Calculated properties

δ-VN
functional: r²SCAN-L
formation energy: -1.13 eV/atom
observed: formation enthalpy -52 kcal/mol (298 K)

Sc₄TiO₄ [I4/m, tetragonal]
functional: MS2
remark: doubtful: it includes the strain energy of another functional's geometry
formation energy: -2.66 eV/atom

Sc11Ir4Al9 [Cmmm]
functional: r2SCAN meta-GGA
formation energy: -0.73 eV/atom

Nd₃Ni₁₃B₂ [P6/mmm, hexagonal]
functional: vdW-DF3-opt2
formation energy: -0.40 eV/atom

K₂NdP₅O₁₅ [Cc, monoclinic]
functional: r2SCAN meta-GGA
formation energy: -2.61 eV/atom

Zr₂CuGa₃ [Fmmm, orthorhombic]
functional: r2SCAN meta-GGA
formation energy: -0.57 eV/atom

CaBr4 [P-1]
functional: optB88-vdW
formation energy: -1.63 eV/atom

PdPtCu₆ [Fm3̄m, cubic]
functional: r2SCAN meta-GGA
formation energy: -0.14 eV/atom